With HSE06, we obtain for the inner-shell 2p3/2 electrons of Zn atoms in cubic ordered ZnSe0.875S0.125 (#216) a binding energy from the valence band top of 1018.18 eV.
With HSE06, we obtain for the Ta 4f7/2 core level of LaTaO4 (Cmc21) a binding energy from the valence band top of 22.50 eV.
Calculations on the Ca 2p core level of Ca3Ti2O7 (Cmc21) (reference: calcium, in space group 225) with r²SCAN yield a binding energy from the valence band top of 343.79 eV, a binding energy shift of -2.41 eV, an initial state part of the shift of -4.76 eV and a screening part of the shift of 2.35 eV.
Calculations on the inner-shell 2p electrons of S atoms in cubic Au2S (#224) (reference: 2H-TaS2, in space group 194) with r²SCAN yield a binding energy from the valence band top of 162.23 eV, a binding energy shift of 1.42 eV, an initial state part of the shift of 0.88 eV and a screening part of the shift of 0.54 eV.
With HSE06, we obtain for the inner-shell 3d5/2 electrons of Ag atoms in delafossite AgRhO2 (#166) a binding energy from the valence band top of 365.22 eV.
With HSE06, we obtain for the inner-shell 1s electrons of F atoms in hexagonal BaZn(BO3)F (#174) a binding energy from the valence band top of 680.78 eV.
With HSE06, we obtain for the Pb 4f7/2 core level of rock-salt PbSe (Fm-3m) a binding energy from the valence band top of 136.01 eV.
Calculations on the inner-shell 1s electrons of O atoms in tetragonal La2MoO6 (#121) with HSE06 yield a binding energy from the valence band top of 526.47 eV.
With r²SCAN, we obtain for the S 2p core level of V5S8 (C2/m) (reference: 2H-TaS2, in space group 194) a binding energy from the valence band top of 161.19 eV, a binding energy shift of 0.38 eV, an initial state part of the shift of 0.35 eV and a screening part of the shift of 0.03 eV.
Calculations on the Si 2p3/2 core level of orthorhombic MgSiN2 (Pna21) with HSE06 yield a binding energy from the valence band top of 98.64 eV.
With r²SCAN, we obtain for the inner-shell 1s electrons of O atoms in double perovskite Ca3WO6 (reference: IrO2, in space group 136) a binding energy from the valence band top of 527.68 eV, a binding energy shift of -2.32 eV, an initial state part of the shift of -3.84 eV and a screening part of the shift of 1.52 eV.
Calculations on the inner-shell 3d electrons of Cd atoms in orthorhombic CdZn4Te4Se (#44) (reference: cadmium, in space group 194) with r²SCAN yield a binding energy from the valence band top of 404.77 eV, a binding energy shift of -0.43 eV, an initial state part of the shift of -1.30 eV and a screening part of the shift of 0.87 eV.
With HSE06, we obtain for the Ir 4f7/2 core level of skutterudite IrP3 (Im-3) a binding energy from the valence band top of 61.31 eV.
With r²SCAN, we obtain for the O 1s core level of C8H8CuN6O4 (P21/c) (reference: IrO2, in space group 136) a binding energy from the valence band top of 532.31 eV, a binding energy shift of 2.31 eV, an initial state part of the shift of 0.30 eV and a screening part of the shift of 2.02 eV.
With HSE06, we obtain for the inner-shell 1s electrons of N atoms in rock salt ScN a binding energy from the valence band top of 394.25 eV.
Calculations on the inner-shell 1s electrons of O atoms in triclinic Ca5Ge3O11 (#2) with HSE06 yield a binding energy from the valence band top of 526.93 eV.
Calculations on the S 2p core level of Cu2Ga2Se3S (C2) (reference: 2H-TaS2, in space group 194) with r²SCAN yield a binding energy from the valence band top of 162.46 eV, a binding energy shift of 1.65 eV, an initial state part of the shift of 1.20 eV and a screening part of the shift of 0.45 eV.
With HSE06, we obtain for the inner-shell 2p3/2 electrons of P atoms in apatite-type Sr5(PO4)3F a binding energy from the valence band top of 129.67 eV.
Calculations on the O 1s core level of La2ZnO4 (C2/m) with HSE06 yield a binding energy from the valence band top of 526.17 eV.
Calculations on the Ti 2p3/2 core level of pyrochlore Y2Ti2O7 (Fd-3m) with HSE06 yield a binding energy from the valence band top of 455.38 eV.
With HSE06, we obtain for the Mg 2p3/2 core level of Ca3MgO4 (Pmmm) a binding energy from the valence band top of 47.80 eV.
With r²SCAN, we obtain for the inner-shell 2p electrons of Al atoms in grossite CaAl4O7 (reference: aluminium, in space group 225) a binding energy from the valence band top of 71.91 eV, a binding energy shift of -0.79 eV, an initial state part of the shift of -3.57 eV and a screening part of the shift of 2.77 eV.
Calculations on the inner-shell 3d electrons of Ba atoms in tetragonal BaZrO3 (#140) (reference: barium, in space group 229) with r²SCAN yield a binding energy from the valence band top of 778.11 eV, a binding energy shift of -2.39 eV, an initial state part of the shift of -4.21 eV and a screening part of the shift of 1.82 eV.
With r²SCAN, we obtain for the inner-shell 3d electrons of Ba atoms in triclinic BaCuP2O7 (#2) (reference: barium, in space group 229) a binding energy from the valence band top of 778.57 eV, a binding energy shift of -1.93 eV, an initial state part of the shift of -4.32 eV and a screening part of the shift of 2.39 eV.
Calculations on the inner-shell 1s electrons of O atoms in orthorhombic Ag2GeO3 (#19) with HSE06 yield a binding energy from the valence band top of 528.38 eV.
Calculations on the inner-shell 2p electrons of Si atoms in trigonal ordered Ge0.25Si0.75O2 (#154) (reference: silicon, in space group 227) with r²SCAN yield a binding energy from the valence band top of 99.74 eV, a binding energy shift of 0.95 eV, an initial state part of the shift of -1.66 eV and a screening part of the shift of 2.61 eV.
With r²SCAN, we obtain for the inner-shell 1s electrons of O atoms in A-type La2O3 (reference: IrO2, in space group 136) a binding energy from the valence band top of 527.22 eV, a binding energy shift of -2.78 eV, an initial state part of the shift of -3.99 eV and a screening part of the shift of 1.21 eV.
With r²SCAN, we obtain for the inner-shell 3d electrons of Sb atoms in cubic ordered Ga0.75Al0.25Sb (#215) (reference: antimony, in space group 166) a binding energy from the valence band top of 527.67 eV, a binding energy shift of -0.53 eV, an initial state part of the shift of -0.93 eV and a screening part of the shift of 0.40 eV.
With r²SCAN, we obtain for the inner-shell 1s electrons of O atoms in X1-La2SiO5 (reference: IrO2, in space group 136) a binding energy from the valence band top of 528.00 eV, a binding energy shift of -2.00 eV, an initial state part of the shift of -3.96 eV and a screening part of the shift of 1.95 eV.
With r²SCAN, we obtain for the Ca 2p core level of CaF2 (Fm-3m) (reference: calcium, in space group 225) a binding energy from the valence band top of 343.31 eV, a binding energy shift of -2.89 eV, an initial state part of the shift of -6.75 eV and a screening part of the shift of 3.87 eV.